Computed values

| Formula | Space group | Method | Daylight through a 10 nm film [%] | Width of hyperbolic range [eV] | Mean interband ε2 from 800 to 2500 nm |
|---|---|---|---|---|---|
| orthorhombic La$_{5}$Sb$_{4}$Te | Immm, #71 | r²SCAN+rVV10 | 39 | 0.00 | 1.8 |
| tetragonal Cu$_{2}$TeS | P$\bar{4}$m2, #115 | r2SCAN meta-GGA | 83 | 0.00 | 24 |
| rhombohedral Cs$_{2}$PaTe$_{3}$O$_{12}$ | R$\bar{3}$m, #166 | r2SCAN meta-GGA | 94 | 0.88 | 0.01 |
| orthorhombic Ca$_{2}$Au | Pnma, #62 | r2SCAN meta-GGA | 42 | 0.00 | 31 |
| Y2ScTe | Amm2 | r²SCAN+rVV10 | 32 | 0.00 | 33 |
| CaLa2InO | P4/mmm | r²SCAN+rVV10 | 31 | 0.00 | 24 |